{"formula": "monoclinic VOF₃", "sg": "P2₁/c", "xc": "r2SCAN", "directionally averaged high-frequency permittivity": 2.60, "mean static relative permittivity ε_s": 4.8, "average polar phonon energy [meV]": 52, "mean energy of the phonon modes ⟨E_ph⟩ [meV]": 46}
{"formula": "orthorhombic Hg₂CdS₃", "sg": "Cmc2₁", "xc": "r²SCAN+rVV10 and r²SCAN", "directionally averaged high-frequency permittivity": 7.96}
{"formula": "orthorhombic Cu₂SiO₃", "sg": "Imm2", "xc": "r2SCAN", "directionally averaged high-frequency permittivity": 4.64}
{"formula": "1T-ZrS₂", "xc": "r2SCAN", "directionally averaged high-frequency permittivity": 8.10, "mean static relative permittivity ε_s": 29.1, "average polar phonon energy [meV]": 39, "mean energy of the phonon modes ⟨E_ph⟩ [meV]": 27, "measured": "electronic permittivity 9.23 (CdI2 type, in the basal plane, 298 K, infrared reflectance), static permittivity 34.5 (CdI2 type, in the basal plane, 298 K, infrared reflectance)"}
{"formula": "stannite Cu₂ZnSiTe₄", "sg": "I4̄2m", "xc": "r²SCAN+rVV10 and r²SCAN", "directionally averaged high-frequency permittivity": 11.13}
{"formula": "shandite Co₃InSnS₂", "xc": "r2SCAN", "directionally averaged high-frequency permittivity": 30.37}
{"formula": "tetragonal ZnP₄", "sg": "P4₁2₁2", "xc": "r2SCAN", "directionally averaged high-frequency permittivity": 13.05}
{"formula": "Y4Ti2Nb2O15", "sg": "Imm2", "xc": "r2SCAN", "directionally averaged high-frequency permittivity": 5.46}